We ran r²SCAN+rVV10 on CrInS$_3$ (Cmc2$_1$) and found that its Weiss temperature θ$_W$ is 88 K.
When IrCoAgF$_6$ (P$\bar{3}$1c) is calculated with r²SCAN+U, the Weiss temperature θ$_W$ is -0.84 K.